DFT results

When ScY₂GaN₄ (R3̄m) is calculated with PBEsol, the elastic constant C13 is 97.91 GPa, the elastic constant C33 is 362.8 GPa, the elastic constant C44 is 85.42 GPa, the Poisson's ratio (Hill average) is 0.299, the longitudinal speed of sound in a polycrystal is 7.167 km/s and the transverse speed of sound in a polycrystal is 3.834 km/s.

We ran r2SCAN on ZrNbSi₂ (R3̄m) and found that its elastic constant C13 is 112.1 GPa, its elastic constant C33 is 178.7 GPa, its elastic constant C44 is 99.64 GPa, its Drude plasma energy (mean over directions) is 3.792 eV, its Drude plasma energy (in the basal plane) is 4.008 eV and its Drude plasma energy (along c) is 3.320 eV.